Simulation summary

Q: What does HSE06 + spin-orbit coupling give for holes in Sr2LaGaO5 in No. 69?
A: The highest power factor normalised by the relaxation time at 300 K is 13 ×10¹⁰ W/(m K² s), the highest power factor normalised by the relaxation time at 600 K is 37 ×10¹⁰ W/(m K² s) and the highest power factor normalised by the relaxation time at 900 K is 54 ×10¹⁰ W/(m K² s).

Task: estimate the r2SCAN + spin-orbit coupling result for electrons in Ba3Si2As4 in No. 15 (remark: The undoped crystal's own electrons and holes change the coefficient by 10 μV/K or more up to 10¹⁸ per cm³ at 900 K, and the second set's often at heavier doping and lower temperature too. Those values hang on the gap, and on giving electrons and holes the same relaxation time. r2SCAN usually makes a gap too narrow. HSE06 gives these bands a gap of 1.32 eV).
Answer: largest ratio of power factor to scattering time at 300 K with a thermopower of at least 100 μV/K in magnitude 4.8 ×10¹⁰ W/(m K² s)